DFT results

Q: What does r²SCAN give for Nd6Fe2Ga (space group Immm, no. 71)?
A: The incompressibility is 42 GPa.

Q: What does r²SCAN give for KAlPH (space group P63mc)?
A: The first-neighbor distance r(Al–H) is 1.66 angstrom, the first-neighbor distance r(Al–P) is 2.39 angstrom and the first-neighbor distance r(K–H) is 2.59 angstrom.

Task: estimate the r2SCAN+rVV10 result for Dy5Ni2In4 (space group Pbam, no. 55).
Answer: crystal density 9.26 g/cm³, E_hull (compound itself excluded from the hull) 2 meV/atom and density of states at the Fermi energy 0.63 per eV per atom

Q: What does r²SCAN give for B20 RuGe (space group P213)?
A: The averaged Ru self-IFC is 237 N/m and the averaged Ge self-IFC is 187 N/m.